Computed values

Hg2STe (P-4m2) by GGA-PBEsol -> B_0 49 GPa
rock-salt BaS (Fm-3m), at 1.5 GPa by GGA-PBEsol -> B_0 53 GPa [experiment: BaS (Fm-3m) at ambient pressure: bulk modulus 55.6 GPa]
ordered Mg0.25Zn0.75O (#221) by GGA-PBEsol -> B_0 180 GPa
B2C2La (#127) by GGA-PBEsol -> B_0 173 GPa
Gd2HgNa2O5 (#11) by r²SCAN -> B_0 62 GPa
WReB (C2/m) by r²SCAN -> B_0 354 GPa
CrB-type NdPt by GGA-PBE -> B_0 93 GPa
Al2LiRh (#225) by PET-OMAD-S (machine-learned potential) -> B_0 116 GPa
TeZn (#216), at 2 GPa by GGA-PBEsol -> B_0 61 GPa [experiment: TeZn (cubic ZnS type, F-43m) at ambient pressure: bulk modulus 51 GPa (mean cation polyhedral modulus, equals crystal's by symmetry)]
Hf5Te4 (#87) by r²SCAN -> B_0 83 GPa
HfZr3C4 (Pm-3m) by PET-OMAD-S (machine-learned potential) -> B_0 226 GPa
ZrNiCu4 (F-43m) by r²SCAN -> B_0 165 GPa
Ta4VSb4 (I4/m) by r²SCAN -> B_0 94 GPa
hexagonal close-packed Mg, at 1 GPa by PET-OMAD-S (machine-learned potential) -> B_0 39 GPa [experiment: Mg (hexagonal, P63/mmc) at ambient pressure: bulk modulus 35.3 GPa (single crystal, 300 K, derived from measured stiffnesses, Voigt and Reuss averages equal, single-crystal elastic constants)]
CsRb3H4 (Pm-3m) by PET-OMAD-S (machine-learned potential) -> B_0 8 GPa
cubic AlSb, +0.75% uniaxial strain along [111] by GGA-PBEsol -> B_0 53 GPa [experiment: unstrained AlSb (F-43m): bulk modulus 59.2 GPa (298 K, adiabatic)]
ordered Zn0.5Cd0.5S (#115) by PET-OMAD-S (machine-learned potential) -> B_0 67 GPa
CdZn2O3 (I-4m2) by GGA-PBEsol -> B_0 131 GPa
C2ScW (#166) by GGA-PBE -> B_0 258 GPa
cubic O3SrTi, no spin by GGA-PBE -> B_0 170 GPa [experiment: O3SrTi (Pm-3m): bulk modulus 176 GPa (298 K, isothermal)]
Be3KMgN3 (#162) by r²SCAN+rVV10 -> B_0 108 GPa
Al2NP (#166) by GGA-PBEsol -> B_0 151 GPa
NiOs2V (#63) by r²SCAN -> B_0 318 GPa
NaO4Re (I41/a) by GGA-PBEsol -> B_0 29 GPa
BLiS2 (#122) by r²SCAN -> B_0 74 GPa
Gd2MgAl2 (P4/mbm) by r²SCAN -> B_0 58 GPa
ordered Sr0.25Ca0.75F2 (#221) by PET-OMAD-S (machine-learned potential) -> B_0 83 GPa
ordered CdTe0.75S0.25 (#8) by GGA-PBEsol -> B_0 45 GPa
CsCl-type CuSc by GGA-PBEsol -> B_0 98 GPa
B6Ti2Zr (#166) by GGA-PBEsol -> B_0 257 GPa
GeSi3TaW (#38) by PET-OMat-S (machine-learned potential) -> B_0 184 GPa
ClFRb2 (#123) by GGA-PBEsol -> B_0 20 GPa